- amorphous SiO2/largely crystalline HfO2 with an oxide layer of 50% Mg and 50% Sr: r2SCAN (remark: a learned potential made the glass) Vth change -0.717 V, added thickness 1.947 Å, energy per cation with respect to the bulk crystalline oxide -0.582 eV